DFT results

Crystal  Space group  Method  Remark  Result
ZrCoBi  F-43m  r2SCAN  -  net magnetic moment μ 0.00 μB/atom
Mg3Rh3Zn2B  P-62m  r2SCAN  metallic, and in good metals electrons carry most of the heat  B/G 1.96; longitudinal wave velocity 5.60 km/s; transverse elastic wave velocity v<sub>t</sub> 3.08 km/s; average elastic wave velocity v<sub>m</sub> 3.44 km/s; Debye temperature θ<sub>D</sub> 428 K; amorphous limit of the lattice thermal conductivity 1.1 W/(m K)